According to r²SCAN, ScMg5Ga6 (Immm, orthorhombic) has a plasma energy ħω_p of 6.24 eV, a root-mean-square Fermi velocity of 9.01 ×10⁵ m/s, a ρλ of 11.9 ×10⁻¹⁶ Ω m², a lowest plasma frequency ωp of 6.04 eV, a maximum plasma frequency of 6.40 eV and a product of bulk resistivity and mean free path (ρ0λ) along the optimal axis of 11.7 ×10⁻¹⁶ Ω m².